Calculated properties

Q: What does r2SCAN+rVV10 give for CaB<sub>2</sub>C<sub>6</sub> (P6/mmm) (temperature: 300)?
A: The Γ<sub>4ph</sub>/Γ<sub>total</sub> of heat-carrying phonons at room temperature (r2SCAN, BTE) is 5.0 % and the r2SCAN BTE mean free path Λ<sub>50</sub> at 50% thermal conductivity accumulation at room temperature is 49.8 nm.